First-principles data

According to DFT (r2SCAN), cubic La6In2O (space group Fm-3m, cubic) has an electrons outside the atoms per formula unit of 0.27.
According to hybrid DFT (HSE06), cubic NaBaHgBi (space group F-43m, cubic) has a formation energy of -0.70 eV per atom.
According to r²SCAN+U, Pu2Cl2F3 (space group C2/m) has a volume of 18.6 Å³ per atom.
At the DFT (r2SCAN) level, monoclinic La2RhPd (space group C2/m, monoclinic) shows a reflectance (450 nm) of 50 %, a reflectance (550 nm) of 54 %, a reflectance (633 nm) of 52 % and a reflectance (650 nm) of 52 %.
According to DFT (r2SCAN), GeSi3 (space group Cmcm) has a lattice constant a of 7.765 Å, a lattice constant b of 10.97 Å, a lattice constant c of 3.886 Å, a density of 3.149 g/cm³, a mean distance to the nearest neighbour of 2.361 Å and a shortest distance from Si to its first shell of neighbours of 2.350 Å.
At the HISS level, tetragonal TiVO4 (1 0 0) (space group I41md, tetragonal) (9.7 Å thin film) (remark: doubtful) shows a calculated band gap of 1.24 eV.
According to r²SCAN + spin-orbit coupling, monoclinic Rb3K2InBr6 (space group C2/m, monoclinic) has a valence spin splitting of 0.00 meV, a valence spin splitting coefficient α of 0.00 eV Å, a conduction spin splitting of 0.00 meV and a conduction spin splitting coefficient α of 0.00 eV Å.
At the r²SCAN+rVV10 level, BaCa5Te6 (space group C2/m) shows a mean on site force constant (Ba) of 83 N/m, a mean on site force constant (Ca) of 58 N/m and a mean on site force constant (Te) of 70 N/m.
According to MS2, hexagonal CdYZn4 (space group P6/mmm, hexagonal) has a volume of 17.8 Å³ per atom.
At the r²SCAN+U level, monoclinic Na2NpO3 (space group C2/m, monoclinic) shows a site moments (Np) of 2.62 μB.
At the DFT (r2SCAN) level, monoclinic molybdenum diphosphide (space group Pm, monoclinic) shows a net magnetic moment of 0.00 μB per atom.
At the hybrid DFT (HSE06) level, trigonal Cs3NdAs2O6 (space group P-3m1, trigonal) (remark: 4f levels left out) shows a calculated band gap of 4.39 eV.
According to HSE06 + spin-orbit coupling, holes in La2Ti2O5S2 (space group I4/mmm) has a Seebeck coefficient at 300 K (doping 1e+18 per cm³) of 485 μV/K, a Seebeck coefficient at 300 K (doping 1e+19 per cm³) of 288 μV/K, a Seebeck coefficient at 300 K (doping 1e+20 per cm³) of 109 μV/K and a Seebeck coefficient at 300 K (doping 1e+21 per cm³) of 43 μV/K.
According to DFT (r2SCAN), tetragonal TaRu2Sb (space group P4/mmm, tetragonal) has a density of states within about 0.2 eV of the Fermi level of 0.765 states/eV per atom, a mean Fermi velocity of 4.010 10⁵ m/s, a Drude plasma energy (mean over directions) of 4.968 eV, a Drude plasma energy (in the basal plane) of 3.846 eV, a Drude plasma energy (along c) of 6.668 eV and a resistivity times mean free path, ρλ (mean over directions) of 9.619 10⁻¹⁶ Ω m².
At the DFT (r2SCAN) level, rhombohedral Co2Ni3 (10-11) (space group R-3m, rhombohedral) (8.4 Å thin film) shows a mean distance to the nearest neighbour of 2.394 Å, a distance between the film's outermost nuclei of 7.765 Å and a shortest distance between two atoms of 2.358 Å.
At the DFT (r2SCAN) level, Hf3B (space group Pnma) (remark: the magnetic order is undecided) shows a largest atomic moment of 0.06 μB, a magnetisation of 0.05 T, a size of the spin polarisation at Fermi level of 1 % and a lead of parallel spins over the best other order of 1 meV per magnetic atom.